Computed values

When the 237Np Mössbauer spectrum of K3Tm3NpS8 (R-3m) is calculated with r²SCAN+rVV10, the Np isomer shift relative to NpAl$_2$ is -5 mm/s.
When W$_3$PoTe$_{12}$O$_{48}$ (P-1) is calculated with r²SCANh, the calculated SOC-corrected band gap is 2.65 eV.
When a neutral Rh vacancy defect ($\mathrm{Vac_{Rh}}$) in RhNiCu$_2$Al$_4$ (Amm2) (simulation box of 32 atoms) is calculated with LDA, the mean density of states in a window of roughly ±0.4 eV centred on E$_F$ is 0.292 states/eV per atom.
We ran GGA-PBEsol on MgCu$_2$Se$_2$ (P-3m1) and found that its elastic Debye temperature θ$_D$ is 300.2 K.
We ran r²SCAN+rVV10 on the (111) surface of C10H13O11Pr (P-1) (ending in H over H2O) and found that its change in distance of the outermost H atoms from the slab midplane on relaxation is -0.01 angstrom.
When Rb4LaCe3Se8 (R-3m) is calculated with r²SCAN+rVV10, the saturation magnetic polarisation J$_s$ is 0.022 T.
We ran r²SCAN+rVV10 on NaAcS$_2$ (I4$_1$/amd) (calculated at 300 K) and found that its lattice heat conductivity is 2.1 W/(m K), its k$_L$ (no isotope scattering) is 2.1 W/(m K), its phonon thermal conductivity κ$_{ph}$ in grains of size 100 nm is 1.3 W/(m K), its phononic thermal diffusivity is 1.5 mm²/s, its constant-volume heat capacity is 1.44 MJ/(m³ K) and its specific-heat-weighted anharmonic phonon linewidth in percent of frequency is 6.0.
When BaCN$_2$ (Pnma) is calculated with r²SCAN, the r2SCAN band gap without spin-orbit coupling is 3.61 eV.
We ran r²SCAN+U on Ba$_4$YU$_3$O$_{12}$ (C2/m) and found that its N$_v$ at 300 K is 3.9e+20 cm⁻³, its splitting between the top valence band and the next same-spin band is 0.01 eV and its separation of the valence-band edges of the two spin channels is 2.80 eV.
When C$_9$H$_{13}$ClN$_2$O$_5$ (P-1) is calculated with r²SCAN+rVV10, the formation energy relative to the convex hull is 461 meV/atom, the crystal binding energy relative to isolated atoms is 4.38 eV/atom and the density is 1.62 g/cm³.
We ran r²SCAN on Fe$_2$Co$_4$Ga$_2$C (I4/mmm) and found that its V/N is 11.0 Å3/atom.
We ran r²SCAN with HSE06 band edges on N replacing S ($\mathrm{N_{S}}$) in AgCuIn$_2$S$_4$ (I-42m) (remark: further charges may be stable) and found that its E$_{ZPL}$ (electron capture, initial charge 0) is 0.57 eV, its lattice relaxation energy for electron capture by the 0 charge state is 0.16 eV, its average phonon energy for electron capture in charge state 0 is 31 meV, its lower bound on the HR factor for electron capture at charge 0 is 5.2, its classical NMP barrier (e⁻ capture, initial charge state 0) is 0.25 eV and its vertical emission energy for radiative electron capture by the 0 state is 0.41 eV.
We ran r²SCAN on Zr$_6$NiP$_2$ (P-62m) (remark: metallic, and in good metals electrons carry most of the heat) and found that its K/μ is 1.81, its longitudinal acoustic velocity is 5.96 km/s, its v$_t$ is 3.36 km/s, its average elastic wave velocity v$_m$ is 3.74 km/s, its Debye temp. is 420 K and its theoretical minimum κ$_L$ is 1.0 W/(m K).
We ran HSE on Na$_2$Se (Fdd2) and found that its lowest zone-centre optic mode frequency (negative when imaginary) is 23.08 cm⁻¹.
We ran r²SCAN with HSE06 band edges on Zr replacing Sc ($\mathrm{Zr_{Sc}}$) in zircon-type ScAsO$_4$ (I4$_1$/amd) (growth conditions most conducive to defect formation) (remark: further charges may be stable) and found that its defect formation energy at mid-gap is -0.28 eV.
When V$_5$Ru$_6$As (Immm) is calculated with r²SCAN, the D(E$_F$) is 0.63 per eV per atom.